First-principles data

When Nb-terminated NbB2(0001) with a Cu3Au(111) overlayer is calculated with r2SCAN+rVV10, the interfacial work of separation is 4.06 J/m2, the work of adhesion W_ad (at most 2γ_metal) is 3.26 J/m2, the contact angle is 0 deg and the equilibrium interfacial distance d_0 is 2.20 Å.
We ran DFT-HSE06 on an In vacancy defect in chalcopyrite In0.5Al0.5As (#122) (remark: further charges may be stable) and found that its E(−/+) - E_VBM is 0.80 eV, its E_CBM - E(−/+) is 0.84 eV, its E(2−/−) - E_VBM is 0.80 eV, its E_CBM - E(2−/−) is 0.83 eV, its E(3−/2−) - E_VBM is 1.18 eV and its E_CBM - E(3−/2−) is 0.46 eV.
We ran DFT-r2SCAN on melilite-type Ho2Be2SiO7 and found that its root-mean-square displacement of oxygen along the c axis at 298 K is 0.068 Å and its u_rms,⊥c(O, 298 K) is 0.073 Å.
We ran DFT-r2SCAN on TaO(PO4) (P4/n) and found that its electron eff. mass (ab plane) is 2.0 m0 and its m_e* along c is 1.7 m0.